DFT results

Si2Se [No. 40] by r2SCAN -> B0 64 GPa
MgFeSnO4 [No. 74] by r²SCAN+U -> volumetric mass density 5.26 g/cm^3
WMo3Te8 [Imm2], +3% biaxial strain in the (010) plane by rVV10 -> atomic volume 27.7 Å³/atom
La2MgSi2 [P4/mbm] by r2SCAN -> average La Bader charge 1.29 e, average Mg Bader charge 0.84 e, average Si Bader charge -1.71 e